DFT results

r²SCAN+rVV10 run on ScGe3Te6 (P2_1/m) finished: plasma energy ħω_p = 1.61 eV, root-mean-square Fermi velocity = 4.35 ×10⁵ m/s, resistivity–mean free path product (ρλ) = 86.1 ×10⁻¹⁶ Ω m², lowest Drude plasma frequency = 0.54 eV, largest intraband plasma frequency = 2.60 eV, figure of merit ρλ along the optimal transport axis = 34.1 ×10⁻¹⁶ Ω m²
r²SCAN run on GdCo4B4 (P4_2/nmc) finished: plasma energy ħω_p = 2.97 eV, root-mean-square Fermi velocity = 3.32 ×10⁵ m/s, resistivity–mean free path product (ρλ) = 20.3 ×10⁻¹⁶ Ω m², lowest Drude plasma frequency = 2.62 eV, largest intraband plasma frequency = 3.13 eV, figure of merit ρλ along the optimal transport axis = 18.7 ×10⁻¹⁶ Ω m²
r²SCAN run on MgPdPt4 (P2_1/m) finished: plasma energy ħω_p = 4.26 eV, root-mean-square Fermi velocity = 3.15 ×10⁵ m/s, resistivity–mean free path product (ρλ) = 10.0 ×10⁻¹⁶ Ω m², lowest Drude plasma frequency = 3.46 eV, largest intraband plasma frequency = 5.21 eV, figure of merit ρλ along the optimal transport axis = 6.98 ×10⁻¹⁶ Ω m²
r²SCAN run on Cu2InSe3 (Cc) finished: plasma energy ħω_p = 2.65 eV, root-mean-square Fermi velocity = 3.60 ×10⁵ m/s, resistivity–mean free path product (ρλ) = 27.1 ×10⁻¹⁶ Ω m², lowest Drude plasma frequency = 2.32 eV, largest intraband plasma frequency = 3.06 eV, figure of merit ρλ along the optimal transport axis = 20.4 ×10⁻¹⁶ Ω m²
r²SCAN run on Y3ZrFe8 (R3m) finished: plasma energy ħω_p = 2.89 eV, root-mean-square Fermi velocity = 2.76 ×10⁵ m/s, resistivity–mean free path product (ρλ) = 22.7 ×10⁻¹⁶ Ω m², lowest Drude plasma frequency = 2.88 eV, largest intraband plasma frequency = 2.90 eV, figure of merit ρλ along the optimal transport axis = 22.4 ×10⁻¹⁶ Ω m²
r²SCAN run on Pd2AuBi (P4/mmm) finished: plasma energy ħω_p = 5.20 eV, root-mean-square Fermi velocity = 7.73 ×10⁵ m/s, resistivity–mean free path product (ρλ) = 14.4 ×10⁻¹⁶ Ω m², lowest Drude plasma frequency = 5.03 eV, largest intraband plasma frequency = 5.52 eV, figure of merit ρλ along the optimal transport axis = 12.3 ×10⁻¹⁶ Ω m²
r²SCAN run on SrCu3 (P63/mmc) finished: plasma energy ħω_p = 5.13 eV, root-mean-square Fermi velocity = 7.16 ×10⁵ m/s, resistivity–mean free path product (ρλ) = 14.4 ×10⁻¹⁶ Ω m², lowest Drude plasma frequency = 2.76 eV, largest intraband plasma frequency = 5.97 eV, figure of merit ρλ along the optimal transport axis = 11.1 ×10⁻¹⁶ Ω m²
r²SCAN run on Zr4Rh3Au (Imm2) finished: plasma energy ħω_p = 3.79 eV, root-mean-square Fermi velocity = 3.60 ×10⁵ m/s, resistivity–mean free path product (ρλ) = 13.2 ×10⁻¹⁶ Ω m², lowest Drude plasma frequency = 3.11 eV, largest intraband plasma frequency = 4.25 eV, figure of merit ρλ along the optimal transport axis = 11.4 ×10⁻¹⁶ Ω m²
r²SCAN run on La3RhIn3Ge2 (P-62m) finished: plasma energy ħω_p = 2.36 eV, root-mean-square Fermi velocity = 3.99 ×10⁵ m/s, resistivity–mean free path product (ρλ) = 38.0 ×10⁻¹⁶ Ω m², lowest Drude plasma frequency = 2.03 eV, largest intraband plasma frequency = 2.90 eV, figure of merit ρλ along the optimal transport axis = 23.2 ×10⁻¹⁶ Ω m²
r²SCAN run on Ni4PtGa3 (Pmma) finished: plasma energy ħω_p = 4.09 eV, root-mean-square Fermi velocity = 3.75 ×10⁵ m/s, resistivity–mean free path product (ρλ) = 11.9 ×10⁻¹⁶ Ω m², lowest Drude plasma frequency = 3.65 eV, largest intraband plasma frequency = 4.72 eV, figure of merit ρλ along the optimal transport axis = 9.18 ×10⁻¹⁶ Ω m²
r²SCAN run on Ca3Pt2Si4 (C2/m) finished: plasma energy ħω_p = 4.08 eV, root-mean-square Fermi velocity = 7.08 ×10⁵ m/s, resistivity–mean free path product (ρλ) = 22.5 ×10⁻¹⁶ Ω m², lowest Drude plasma frequency = 1.43 eV, largest intraband plasma frequency = 5.77 eV, figure of merit ρλ along the optimal transport axis = 11.9 ×10⁻¹⁶ Ω m²
r²SCAN run on Hf2RuGa3 (P6_3/mmc) finished: plasma energy ħω_p = 2.82 eV, root-mean-square Fermi velocity = 2.83 ×10⁵ m/s, resistivity–mean free path product (ρλ) = 20.3 ×10⁻¹⁶ Ω m², lowest Drude plasma frequency = 2.26 eV, largest intraband plasma frequency = 3.70 eV, figure of merit ρλ along the optimal transport axis = 13.0 ×10⁻¹⁶ Ω m²
r²SCAN+rVV10 run on Ba2GaSb2 (C2/m) finished: plasma energy ħω_p = 2.04 eV, root-mean-square Fermi velocity = 2.98 ×10⁵ m/s, resistivity–mean free path product (ρλ) = 38.1 ×10⁻¹⁶ Ω m², lowest Drude plasma frequency = 0.96 eV, largest intraband plasma frequency = 2.78 eV, figure of merit ρλ along the optimal transport axis = 22.1 ×10⁻¹⁶ Ω m²
r²SCAN run on Pd2Sn8Sb (P1) finished: plasma energy ħω_p = 3.45 eV, root-mean-square Fermi velocity = 5.71 ×10⁵ m/s, resistivity–mean free path product (ρλ) = 25.6 ×10⁻¹⁶ Ω m², lowest Drude plasma frequency = 3.17 eV, largest intraband plasma frequency = 3.71 eV, figure of merit ρλ along the optimal transport axis = 22.8 ×10⁻¹⁶ Ω m²
r²SCAN run on Mg2IrSn2 (C2/m) finished: plasma energy ħω_p = 4.48 eV, root-mean-square Fermi velocity = 6.75 ×10⁵ m/s, resistivity–mean free path product (ρλ) = 17.8 ×10⁻¹⁶ Ω m², lowest Drude plasma frequency = 3.32 eV, largest intraband plasma frequency = 5.30 eV, figure of merit ρλ along the optimal transport axis = 13.3 ×10⁻¹⁶ Ω m²
r²SCAN run on Ag4TeF10 (I4/m) finished: plasma energy ħω_p = 0.40 eV, root-mean-square Fermi velocity = 0.50 ×10⁵ m/s, resistivity–mean free path product (ρλ) = 182 ×10⁻¹⁶ Ω m², lowest Drude plasma frequency = 0.25 eV, largest intraband plasma frequency = 0.60 eV, figure of merit ρλ along the optimal transport axis = 84.5 ×10⁻¹⁶ Ω m²
r²SCAN run on Heusler Ni2TiGa finished: plasma energy ħω_p = 4.11 eV, root-mean-square Fermi velocity = 3.07 ×10⁵ m/s, resistivity–mean free path product (ρλ) = 9.41 ×10⁻¹⁶ Ω m²
r²SCAN run on Pd12Au3In (P4/mmm) finished: plasma energy ħω_p = 5.18 eV, root-mean-square Fermi velocity = 3.91 ×10⁵ m/s, resistivity–mean free path product (ρλ) = 9.12 ×10⁻¹⁶ Ω m², lowest Drude plasma frequency = 4.93 eV, largest intraband plasma frequency = 5.29 eV, figure of merit ρλ along the optimal transport axis = 8.80 ×10⁻¹⁶ Ω m²
r²SCAN run on YSc2CuAl3Ge2 (Amm2) finished: plasma energy ħω_p = 3.47 eV, root-mean-square Fermi velocity = 4.52 ×10⁵ m/s, resistivity–mean free path product (ρλ) = 19.1 ×10⁻¹⁶ Ω m², lowest Drude plasma frequency = 2.89 eV, largest intraband plasma frequency = 3.80 eV, figure of merit ρλ along the optimal transport axis = 16.4 ×10⁻¹⁶ Ω m²
r²SCAN run on LaMg3Ag2 (C2/m) finished: plasma energy ħω_p = 3.75 eV, root-mean-square Fermi velocity = 4.15 ×10⁵ m/s, resistivity–mean free path product (ρλ) = 15.9 ×10⁻¹⁶ Ω m², lowest Drude plasma frequency = 3.03 eV, largest intraband plasma frequency = 4.35 eV, figure of merit ρλ along the optimal transport axis = 12.2 ×10⁻¹⁶ Ω m²
r²SCAN run on Sc8RhSn2 (Immm) finished: plasma energy ħω_p = 2.13 eV, root-mean-square Fermi velocity = 2.45 ×10⁵ m/s, resistivity–mean free path product (ρλ) = 28.3 ×10⁻¹⁶ Ω m², lowest Drude plasma frequency = 1.79 eV, largest intraband plasma frequency = 2.57 eV, figure of merit ρλ along the optimal transport axis = 19.8 ×10⁻¹⁶ Ω m²
r²SCAN run on Nb3Rh3Pt2 (Pmmm) finished: plasma energy ħω_p = 4.52 eV, root-mean-square Fermi velocity = 4.64 ×10⁵ m/s, resistivity–mean free path product (ρλ) = 12.3 ×10⁻¹⁶ Ω m², lowest Drude plasma frequency = 3.39 eV, largest intraband plasma frequency = 5.23 eV, figure of merit ρλ along the optimal transport axis = 8.99 ×10⁻¹⁶ Ω m²
r²SCAN run on Ta6RhSn (Pm-3) finished: plasma energy ħω_p = 3.20 eV, root-mean-square Fermi velocity = 2.72 ×10⁵ m/s, resistivity–mean free path product (ρλ) = 14.7 ×10⁻¹⁶ Ω m²
r²SCAN run on Na2Au (I4/mcm) finished: plasma energy ħω_p = 5.77 eV, root-mean-square Fermi velocity = 10.5 ×10⁵ m/s, resistivity–mean free path product (ρλ) = 16.2 ×10⁻¹⁶ Ω m², lowest Drude plasma frequency = 4.37 eV, largest intraband plasma frequency = 7.86 eV, figure of merit ρλ along the optimal transport axis = 9.64 ×10⁻¹⁶ Ω m²